Simulation summary

1. ZnSnO2 [P4/nmm]: LDA volume of the unit cell (Z = 2) 113.6 Å³
2. Y2C3N6 [C2/m]: SevenNet-l3i5 (machine-learned potential) cell volume V 288.0 Å³, number of atoms in the cell 22